Task: estimate the r2SCAN result for orthorhombic Bi2 Ga1 O5 (Cmc2$_1$) (wavelength: 555, thickness: 200).
Answer: solar absorptance α$_s$ (flat surface) 81 %, light transmittance τ$_v$ of a layer of thickness 200 nm under daylight illumination 14 %, width of the photon-energy range with indefinite permittivity 0.30 eV and difference in reflectivity between polarization directions at a wavelength of 555 nm 3 points